DFT results

monoclinic Hg3 Se1 Te2 [Cc]
functional: DFT-r2SCAN
unit-cell volume (24 atoms): 804.4 Å³

Zr4N [Pm-3m]
functional: DFT-r2SCAN
unit-cell volume: 94.95 Å³
number of formula units Z: 1
volume per atom: 18.99 Å³

Lu2Co9Pt7 [P4/mmm]
functional: DFT-PBEsol
unit-cell volume: 482.8 Å³
number of formula units Z: 2

rhombohedral Ca3 La1 Sb3 [R3c]
functional: r2SCAN+rVV10
unit-cell volume (hexagonal axes): 1301 Å³
number of atoms in the cell: 42

cubic Cd1 Cu2 Pb1 [Fm-3m]
functional: PET-OMat-S (machine-learned potential)
unit-cell volume (Z = 4): 298.5 Å³

tetragonal Be1 Ca1 Ge1 [P4/nmm]
functional: DFT-PBE
unit-cell volume: 112.7 Å³
number of formula units Z: 2
volume per atom: 18.78 Å³

NaLiMnO2 [I212121]
functional: DFT-PBEsol
unit-cell volume: 227.0 Å³
number of formula units Z: 4

CdI2-type hafnium(IV) sulfide
functional: SevenNet-l3i5+D3(BJ) (machine-learned potential)
unit-cell volume: 64.95 Å³
number of atoms in the cell: 3
volume per atom: 21.65 Å³

monoclinic Er1 H5 Ru1 [C2/m]
functional: DFT-r2SCAN
unit-cell volume (Z = 4): 261.0 Å³

orthorhombic Co2 Ge1 Hf3 Si2 [Cmc2_1]
functional: DFT-r2SCAN
unit-cell volume: 487.9 Å³
number of atoms in the cell: 32

Zr2TiRh9 [P-3m1]
functional: DFT-PBEsol
unit-cell volume (Z = 1): 174.1 Å³
volume per atom: 14.50 Å³

orthorhombic Al1 Fe2 Sm1 [Pmma]
functional: DFT-r2SCAN
unit-cell volume: 143.0 Å³
number of atoms in the cell: 8

HfCoSi [Cmcm]
functional: DFT-r2SCAN
unit-cell volume: 170.6 Å³
number of atoms in the cell: 12

tetragonal Ba1 Cd1 Mo1 O8 W1 [I-4]
functional: PET-OMAD-S (machine-learned potential)
unit-cell volume: 343.4 Å³
number of atoms in the cell: 24

Mg6NiPtPd4 [I4/mmm]
functional: MACE-MPA-0 (machine-learned potential)
remark: doubtful: it relaxed to a cell whose proportions differ from the given one's by over 8%
unit-cell volume (24 atoms): 377.6 Å³
volume per atom: 15.73 Å³

tetragonal Co2 Ge1 La1 P1 [I4mm]
functional: r2SCAN+rVV10
unit-cell volume: 161.2 Å³
number of formula units Z: 2

bixbyite diindium trioxide
functional: r2SCAN+rVV10
unit-cell volume: 1039 Å³
number of formula units Z: 16

cubic hafnium dodecaboride [Fm-3m]
functional: DFT (LDA)
unit-cell volume (Z = 4): 388.9 Å³
volume per atom: 7.478 Å³

Pb3O4 [Pbam]
functional: r2SCAN+rVV10
unit-cell volume (Z = 2): 230.6 Å³
volume per atom: 16.47 Å³

rhombohedral Hg3 Se2 Sn2 Te3 [R3m]
functional: PET-OMat-S (machine-learned potential)
unit-cell volume (hexagonal axes): 861.9 Å³
number of atoms in the cell: 30

cubic zirconium dialuminide [Fd-3m]
functional: DFT-r2SCAN
unit-cell volume: 422.2 Å³
number of formula units Z: 8

monoclinic Ba2 Cu4 Ga1 Ni1 Sr2 [P2_1/m]
functional: DFT-r2SCAN
unit-cell volume: 548.0 Å³
number of atoms in the cell: 20

rhombohedral Cd1 Hg1 Te2 [R3m]
functional: AM05
unit-cell volume (hexagonal axes): 418.6 Å³
number of formula units Z: 3

cubic Li2 Mg1 Pb1 [Fm-3m]
functional: DFT-PBEsol
unit-cell volume (Z = 4): 306.1 Å³
volume per atom: 19.13 Å³